Computed values

r2SCAN+U run on MoInMg2O6 (P1), absolute temperature 300 K finished: median mean free path of heat carriers = 51 nm, v_median of heat-carrying phonons = 3.6 km/s, median relaxation time τ of the heat carriers = 12 ps
r2SCAN+rVV10 run on CsMgBr3 (cesium magnesium bromide) (P6_3/mmc), absolute temperature 300 K finished: median mean free path of heat carriers = 5.3 nm, v_median of heat-carrying phonons = 2.0 km/s, median relaxation time τ of the heat carriers = 2.3 ps
r2SCAN+rVV10 run on BiBa3O3Cl3 (Pnma), absolute temperature 300 K finished: median mean free path of heat carriers = 18 nm, v_median of heat-carrying phonons = 1.5 km/s, median relaxation time τ of the heat carriers = 11 ps
r²SCAN run on IrGeP (Pmn2_1), absolute temperature 600 K finished: median mean free path of heat carriers = 46 nm, v_median of heat-carrying phonons = 2.8 km/s, median relaxation time τ of the heat carriers = 15 ps
r2SCAN+rVV10 run on SnBaOTe (Pnma), absolute temperature 600 K finished: median mean free path of heat carriers = 6.0 nm, v_median of heat-carrying phonons = 1.7 km/s, median relaxation time τ of the heat carriers = 3.2 ps
r²SCAN run on CrCuBaSe3 (P2_1/m), absolute temperature 600 K finished: median mean free path of heat carriers = 16 nm, v_median of heat-carrying phonons = 2.2 km/s, median relaxation time τ of the heat carriers = 7.5 ps
r²SCAN run on EuB4O7 (Pmn21), at 600 K finished: median mean free path of heat carriers = 9.6 nm, v_median of heat-carrying phonons = 3.3 km/s, median relaxation time τ of the heat carriers = 5.5 ps
r²SCAN run on HfSr4O6 (R-3c), absolute temperature 600 K finished: median mean free path of heat carriers = 8.4 nm, v_median of heat-carrying phonons = 2.5 km/s, median relaxation time τ of the heat carriers = 2.8 ps
r2SCAN+rVV10 run on BiYTe3 (P2_1/m), absolute temperature 600 K finished: median mean free path of heat carriers = 20 nm, v_median of heat-carrying phonons = 1.4 km/s, median relaxation time τ of the heat carriers = 15 ps
r²SCAN run on AlGa3N4 (Pm), absolute temperature 300 K finished: median mean free path of heat carriers = 610 nm, v_median of heat-carrying phonons = 4.3 km/s, median relaxation time τ of the heat carriers = 130 ps
r2SCAN+U run on NiCrO5P (C2/c), absolute temperature 300 K finished: median mean free path of heat carriers = 41 nm, v_median of heat-carrying phonons = 4.1 km/s, median relaxation time τ of the heat carriers = 11 ps
r²SCAN run on Sc4YLa3O12 (Pm), absolute temperature 600 K finished: median mean free path of heat carriers = 25 nm, v_median of heat-carrying phonons = 3.3 km/s, median relaxation time τ of the heat carriers = 7.0 ps
r²SCAN run on Mg2Ca2GeSi (P4mm), absolute temperature 600 K finished: median mean free path of heat carriers = 12 nm, v_median of heat-carrying phonons = 3.2 km/s, median relaxation time τ of the heat carriers = 3.6 ps